Simulation summary

| compound | space group | method | unit-cell volume (hexagonal axes, 12 atoms) [Å³] |
|---|---|---|---|
| NaNCO | R3m | DFT-LDA | 155.2 |